DFT results

Ru2AlP (ruthenium aluminum phosphide) (Cmcm), 99Ru Mössbauer spectrum / r2SCAN / isomer shift against Ru metal (Ru): -0.51 mm/s / quadrupole coupling (Ru): -0.03 mm/s / field gradient Vzz (Ru): -0.34 ×10²¹ V/m² / field gradient's asymmetry (Ru): 0.56
Sc4Ru2CuZn (R-3m), 99Ru Mössbauer spectrum / r2SCAN / isomer shift against Ru metal (Ru): 0.14 mm/s / quadrupole coupling (Ru): -0.02 mm/s / field gradient Vzz (Ru): -0.26 ×10²¹ V/m² / field gradient's asymmetry (Ru): 0.00
Hf-Fe-Ru compound Hf4Fe3Ru (P4/mmm), 99Ru Mössbauer spectrum / r2SCAN / isomer shift against Ru metal (Ru): -0.04 mm/s / quadrupole coupling (Ru): 0.04 mm/s / field gradient Vzz (Ru): 0.57 ×10²¹ V/m² / field gradient's asymmetry (Ru): 0.00
Mg-Ru-Cu-Ga compound MgRuCuGa (F-43m), 99Ru Mössbauer spectrum / r2SCAN / isomer shift against Ru metal (Ru): -0.50 mm/s / quadrupole coupling (Ru): 0.00 mm/s
Ni-Ru-Ga compound Ni14RuGa (Amm2), 99Ru Mössbauer spectrum / r2SCAN / isomer shift against Ru metal (Ru): -0.08 mm/s / quadrupole coupling (Ru): -0.16 mm/s / field gradient Vzz (Ru): -2.05 ×10²¹ V/m² / field gradient's asymmetry (Ru): 0.41
Sc-Ru-Al compound ScRu2Al10 (Cmcm), 99Ru Mössbauer spectrum / r2SCAN / isomer shift against Ru metal (Ru): -0.32 mm/s / quadrupole coupling (Ru): -0.13 mm/s / field gradient Vzz (Ru): -1.65 ×10²¹ V/m² / field gradient's asymmetry (Ru): 0.49
Zr-Ru compound Zr3Ru (Cmcm), 99Ru Mössbauer spectrum / r2SCAN / isomer shift against Ru metal (Ru): 0.23 mm/s / quadrupole coupling (Ru): 0.78 mm/s / field gradient Vzz (Ru): 10.1 ×10²¹ V/m² / field gradient's asymmetry (Ru): 0.01
YRu2Zn2B (P4/mmm), 99Ru Mössbauer spectrum / r2SCAN / isomer shift against Ru metal (Ru): -0.32 mm/s / quadrupole coupling (Ru): 0.93 mm/s / field gradient Vzz (Ru): 12.0 ×10²¹ V/m² / field gradient's asymmetry (Ru): 0.46
CaRu2GeSi (I4mm), 99Ru Mössbauer spectrum / r2SCAN / isomer shift against Ru metal (Ru): -0.38 mm/s / quadrupole coupling (Ru): 0.65 mm/s / field gradient Vzz (Ru): 8.33 ×10²¹ V/m² / field gradient's asymmetry (Ru): 0.23
NaRu2P2 (sodium ruthenium phosphide) (I4/mmm), 99Ru Mössbauer spectrum / r2SCAN / isomer shift against Ru metal (Ru): -0.43 mm/s / quadrupole coupling (Ru): 0.34 mm/s / field gradient Vzz (Ru): 4.33 ×10²¹ V/m² / field gradient's asymmetry (Ru): 0.00
Ta-Ru-Rh compound TaRu2Rh (P4/mmm), 99Ru Mössbauer spectrum / r2SCAN / isomer shift against Ru metal (Ru): 0.00 mm/s / quadrupole coupling (Ru): -0.10 mm/s / field gradient Vzz (Ru): -1.34 ×10²¹ V/m² / field gradient's asymmetry (Ru): 0.23
Ti-Fe-Ru compound Ti3Fe2Ru (P4/mmm), 99Ru Mössbauer spectrum / r2SCAN / isomer shift against Ru metal (Ru): 0.09 mm/s / quadrupole coupling (Ru): 0.20 mm/s / field gradient Vzz (Ru): 2.54 ×10²¹ V/m² / field gradient's asymmetry (Ru): 0.00
O9RuS3 (Cc), 99Ru Mössbauer spectrum / r2SCAN / isomer shift against Ru metal (Ru): -0.83 mm/s / quadrupole coupling (Ru): -0.82 mm/s / field gradient Vzz (Ru): -10.6 ×10²¹ V/m² / field gradient's asymmetry (Ru): 0.26
Mg-Ru-Ga compound Mg2RuGa3 (Cmcm), 99Ru Mössbauer spectrum / r2SCAN / isomer shift against Ru metal (Ru): -0.58 mm/s / quadrupole coupling (Ru): -0.02 mm/s
LaBi2RuO8 (lanthanum bismuth ruthenium oxide) (Cmmm), 99Ru Mössbauer spectrum / r2SCAN / isomer shift against Ru metal (Ru): 0.31 mm/s / quadrupole coupling (Ru): 0.70 mm/s / field gradient Vzz (Ru): 9.10 ×10²¹ V/m² / field gradient's asymmetry (Ru): 0.04
TaMnRuGa (F-43m), 99Ru Mössbauer spectrum / r2SCAN / isomer shift against Ru metal (Ru): -0.18 mm/s / quadrupole coupling (Ru): 0.12 mm/s / field gradient Vzz (Ru): 1.49 ×10²¹ V/m² / field gradient's asymmetry (Ru): 0.00